First-principles data

r²SCAN run on HfNi8 (space group I4/mmm) finished: N(E_F) including spin-orbit coupling = 0.92 per eV per atom, E_coh with spin-orbit coupling = 4.88 eV per atom
r²SCAN run on hexagonal AuTmGe (space group P63mc) finished: N(E_F) including spin-orbit coupling = 0.10 per eV per atom
r²SCAN run on Fe6IrSi (space group P4/mmm) finished: N(E_F) including spin-orbit coupling = 0.75 per eV per atom, E_coh with spin-orbit coupling = 4.97 eV per atom
r²SCAN run on tetragonal InPd14Hf (space group P4/mmm) finished: N(E_F) including spin-orbit coupling = 0.83 per eV per atom
r2SCAN+rVV10 run on orthorhombic Ag2TlAsSe4 (space group I222) finished: N(E_F) including spin-orbit coupling = 0.02 per eV per atom
r²SCAN run on orthorhombic Hf2MgN3 (space group Pnma) finished: N(E_F) including spin-orbit coupling = 0.15 per eV per atom, E_coh with spin-orbit coupling = 6.46 eV per atom
r²SCAN run on tetragonal Sn2Ni9Sb (space group P4/mmm) finished: N(E_F) including spin-orbit coupling = 0.32 per eV per atom
r²SCAN run on HfCu2Zn5 (space group Immm) finished: N(E_F) including spin-orbit coupling = 0.27 per eV per atom, E_coh with spin-orbit coupling = 2.78 eV per atom
r²SCAN run on rhombohedral VTa2C2 (space group R-3m) finished: N(E_F) including spin-orbit coupling = 0.33 per eV per atom, E_coh with spin-orbit coupling = 7.60 eV per atom
r²SCAN run on tetragonal Al2HfSc9 (space group P4/mmm) finished: N(E_F) including spin-orbit coupling = 0.91 per eV per atom, E_coh with spin-orbit coupling = 4.24 eV per atom
r²SCAN run on orthorhombic Pt2ErSi (space group Pnma) finished: N(E_F) including spin-orbit coupling = 0.34 per eV per atom
r²SCAN run on tetragonal Ir12RhCo3 (space group P4/mmm) finished: N(E_F) including spin-orbit coupling = 0.88 per eV per atom, E_coh with spin-orbit coupling = 5.97 eV per atom
r²SCAN run on rhombohedral GaIr2Y4 (space group R-3m) finished: N(E_F) including spin-orbit coupling = 0.53 per eV per atom
r²SCAN run on Hf5Ru3 (space group P4/mmm) finished: N(E_F) including spin-orbit coupling = 0.63 per eV per atom, E_coh with spin-orbit coupling = 6.66 eV per atom
r²SCAN run on tetragonal Pd3Ta2 (space group I4/mmm) finished: N(E_F) including spin-orbit coupling = 0.60 per eV per atom
r²SCAN run on HfZr2NbN (space group P4/mmm) finished: N(E_F) including spin-orbit coupling = 0.57 per eV per atom, E_coh with spin-orbit coupling = 6.43 eV per atom
r²SCAN run on tetragonal Au6CuPd (space group P4/mmm) finished: N(E_F) including spin-orbit coupling = 0.29 per eV per atom
r²SCAN run on tetragonal ZnPtCaSi2 (space group I-4m2) finished: N(E_F) including spin-orbit coupling = 0.28 per eV per atom, E_coh with spin-orbit coupling = 4.29 eV per atom
r2SCAN+rVV10 run on monoclinic NbZrTe4 (space group C2/m) finished: N(E_F) including spin-orbit coupling = 0.55 per eV per atom
r2SCAN+rVV10 run on orthorhombic PtLa2As (space group Cmcm) finished: N(E_F) including spin-orbit coupling = 0.58 per eV per atom
r²SCAN run on tetragonal Bi2Pd9Ti (space group P4/mmm) finished: N(E_F) including spin-orbit coupling = 0.58 per eV per atom
r²SCAN run on monoclinic CuHf3Si3 (space group C2/m) finished: N(E_F) including spin-orbit coupling = 0.33 per eV per atom, E_coh with spin-orbit coupling = 5.89 eV per atom
r²SCAN run on tetragonal AlTa2Ti (space group P4/mmm) finished: N(E_F) including spin-orbit coupling = 1.02 per eV per atom, E_coh with spin-orbit coupling = 6.01 eV per atom
r2SCAN+rVV10 run on tetragonal CuGe4Te5 (space group I4/mmm) finished: N(E_F) including spin-orbit coupling = 0.32 per eV per atom